r²SCAN run on Ir2Al2Si (P-3m1) finished: colour CIELAB (L*) = 64, colour CIELAB (a*) = 20, colour CIELAB (b*) = -5, colour CIELAB (C*) = 21